{"formula": "triclinic C₄H₁₄N₂O₇S₂Zn", "sg": "No. 2", "xc": "r2SCAN+rVV10 shifted to the HSE06 gap", "refractive index at long wavelengths": 1.65, "electronic permittivity": 2.72, "refractive index at 589 nm": 1.67, "birefringence at long wavelengths": 0.032, "birefringence at 589 nm": 0.034, "Abbe number": 56}
{"formula": "monoclinic BiAsTe₃", "sg": "No. 11", "case": "substitutional Ni on the As site (NiAs)", "xc": "r2SCAN+rVV10, against HSE06's band edges", "defect's acceptor level, above the valence-band top [eV]": 0.08, "defect's deepest level, from the nearer band edge [eV]": 0.11}